Simulation summary

Cs₂Rb₂BeAsP (R3m), +2.25% biaxial (0001) strain at constant perpendicular cell length by PBEsol+D3(BJ)+SOC -> calculated band gap 0.63 eV
Rb₂PtS₂ (Immm) by PBEsol -> softest optical mode frequency at q = 0 (negative if unstable) 59.84 cm-1
NbAsO₄ (P2₁) by HSE06 -> calculated band gap 4.00 eV
Pb₂CdI₆ (P-31m) by PET-OMAD-S+D3(BJ) (machine-learned potential) (remark: without LO-TO splitting) -> highest-frequency Γ mode without LO–TO splitting 123 cm-1
NiBi₂(110) slab (Pa-3), 4.6 Å thin film by HSE06 (remark: doubtful: it includes the strain energy of another functional's geometry) -> surface energy 0.33 J/m2
Sc3Mg4Pd4 (Immm) by r2SCAN -> volume-specific absorption cross-section σ_abs/V of a small sphere in H₂O (400–700 nm) 29 μm²/μm³, volume-specific absorption cross-section σ_abs/V of a small sphere in H₂O (700–1350 nm) 3.9 μm²/μm³
SrLa₄Te₅ (C2/m) by r2SCAN+rVV10 -> bulk resistivity times mean free path along the axis where the product is largest 37.2 ×10⁻¹⁶ Ω m²
Pb₄AtBr₇ (P3m1) by r2SCAN+rVV10 -> electron effective mass m* 0.53 m0
V₆Mo₃MnCr₂ (Cmmm), +1.2% uniaxial deformation along [010] by PET-OMat-S (machine-learned potential) -> strain energy 0.674 meV per atom, σ_uniaxial (tensile > 0) 1.365 GPa
Fe₃Ag₃O₄ (R-3m) by PBEsol+SOC (remark: not the ground state) -> average DOS within approximately ±0.2 eV of the Fermi level 0.858 states/eV per atom, highest spin moment of any atom 3.244 Bohr magnetons, magnitude of the largest atomic orbital magnetic moment 0.113 Bohr magnetons
half-Heusler HfIrAs (F-43m) by r2SCAN -> average volume per atom 18.8 Å3/atom
CaSb₄O₄(SO₄)₂(OH)₂·2H₂O (C2/c) by r2SCAN+rVV10 -> S quadrupolar coupling constant CQ (absolute value) 1.09 MHz, position of the highest-frequency peak in the sulfur NQR spectrum 0.553 MHz
antifluorite K₂PtCl₆ (Fm-3m) by r2SCAN and r2SCAN+rVV10 (remark: has imaginary modes) -> clamped-ion dielectric permittivity ε(∞) 3.32, ionic dielectric constant 3.29, refraction index 1.82, birefringence δ 0.000, sub-gap reflectivity R 0.085, electronic polarizability 23.5 Å³ per formula unit [experiment: refractive index = 1.827 (at 577 nm, 298 K)]
Rb4BrClF2 (Imma) by r2SCAN+rVV10 -> E_above_hull 49 meV per atom, cohesive energy of the solid 3.46 eV atom⁻¹, ρ 3.59 g/cm3
YRh₆Ge₄ (P-6m2) by r2SCAN -> ħω_p 3.13 eV, root mean square (RMS) electron velocity on the Fermi surface 4.10 ×10⁵ m/s, ρλ 22.4 ×10⁻¹⁶ Ω m², lowest free-carrier plasma energy 2.95 eV, maximum plasma frequency 3.45 eV, electrical resistivity times electron mean free path (ρ·λ) for transport along the best axis 19.1 ×10⁻¹⁶ Ω m²
Na₂BaCeBr₈ (P2/m) by r2SCAN+rVV10 shifted to the HSE06 gap -> index of refraction at 18° to the a-axis for a wavelength of 589 nm 1.86, refractive index along the b axis at 589 nm 1.97, principal index of refraction at λ = 589 nm with vibration direction 18° from c 2.02
VSe (P6₃/mmc) by r2SCAN -> rate of change of the band gap with pressure -19.0 meV/GPa, calculated volumetric deformation potential of the energy gap 1.58 eV, calculated dE_g^dir/d ln V 1.23 eV, logarithmic derivative of the magnetic moment with respect to volume 0.36, bulk modulus 83.4 GPa
Ruddlesden–Popper Sr₃Ti₂O₇ (I4/mmm), temperature: 300 by Boltzmann equation in PET-MAD, on a structure that the potential relaxed and DFT didn't -> coherence fraction κC/κL at 300 K (MLIP, BTE) 20.11 %, relative contribution of four-phonon processes to the scattering of heat-carrying modes at 300 K, from the Boltzmann transport equation with a machine-learned potential 13.2 %, MFP below which phonons contribute 50% of κ_lat at 300 K (ML potential, BTE) 3.4 nm, phonon thermal conductivity along a at 300 K from the BTE with MLIP force constants 5.33 W/m-K, lattice contribution to the thermal conductivity along b at 300 K (Boltzmann transport, ML interatomic potential) 5.33 W/m-K, phonon thermal conductivity along the c axis at 300 K from the BTE with an ML potential 3.08 W/m-K
RhPd2PtGa2 (Pmc21) by r2SCAN -> electronic density of states N(EF) with SO coupling 0.38 per eV per atom
LiMg₄MnTi₁₈N₂₄ (Immm) by r2SCAN -> modulus of rigidity (G) 192 GPa, Young's modulus (Y) 460 GPa
WPd₆In (P4/mmm) by r2SCAN -> second-order elastic constant C11 272 GPa, second-order elastic constant C12 154 GPa, second-order elastic constant C13 149 GPa, second-order elastic constant C33 260 GPa, second-order elastic constant C44 85.5 GPa, second-order elastic constant C66 105 GPa
HgAsP (C2), -3.6% uniaxial deformation along [010] by PBEsol -> d_max from Hg to its first coordination shell 3.635 Å, mean strain normal to the load axis 3.074 %
Cu₄Au₅(411) slab (I4/mmm) by r2SCAN -> work function 4.92 eV
ScTiMn4 (R3m), double counting: fixed, bands: r2scan, kelvin: 600 by r2SCAN+DMFT at 600 K with a fixed double counting, paramagnetic -> gap in the paramagnetic DMFT spectral function 0.0 eV, maximum persistent local moment μ_loc (one Cartesian component, paramagnetic DMFT) 1.10 Bohr magnetons, largest single-axis instantaneous local moment from dynamical mean-field theory 2.39 Bohr magnetons
C14H18Cl2N2 (C2) by r2SCAN+rVV10 -> DOS effective mass md* of the conduction band 3.8 m0, conduction-band effective DOS at 300 K 1.8e+20 cm^-3, splitting between the lowest and second-lowest conduction bands 0.14 eV, effective mass of a hole (m*h) 5.1 m0, mdh* 6.6 m0, VB effective density of states at 300 K 4.3e+20 cm^-3
CaZrSe₃ (P6₃/mmc) by r2SCAN+rVV10 -> optical reflectivity R at 450 nm 30 %, optical reflectivity R at 550 nm 36 %, optical reflectivity R at 633 nm 33 %, optical reflectivity R at 650 nm 33 %
Be₂CuAlTe₄ (I-42m) by PBEsol -> E_f -0.30 eV atom⁻¹
CuIn₃Se₅ (P1) by r2SCAN+rVV10 -> second-order elastic constant C45 0.3 GPa, second-order elastic constant C46 -0.9 GPa, second-order elastic constant C56 0.0 GPa
BaCo2Ga3Al6 (P6/mmm) by r2SCAN -> electric field gradient Vzz at Al 1.24 ×10²¹ V/m², ηQ(Al) 0.52, Al quadrupolar coupling constant CQ (absolute value) 4.40 MHz, position of the highest-frequency peak in the aluminum NQR spectrum 1.26 MHz
Hf₂ZrN₄(001) slab (Cmcm), outermost layer half a plane of ZrN, subsurface N by r2SCAN -> Δz of surface N (positive away from the slab center) 0.02 Å, Δz of surface Zr (positive away from the slab center) -0.46 Å
Mn₅Fe (C2/m) by r2SCAN -> average atomic basin volume of manganese from Bader analysis 13.3 Å^3, average atomic basin volume of iron from Bader analysis 13.8 Å^3
Cr₃N (P6₃22) by r2SCAN -> softest optical mode frequency at q = 0 (negative if unstable) 133.5 cm-1